DFT results

monoclinic NaLi3B2F10 [C2/m], (001) in-plane biaxial strain of +1%, no out-of-plane cell relaxation by HISS -> lowest optical phonon at the zone centre (negative if imaginary) -86.57 cm⁻¹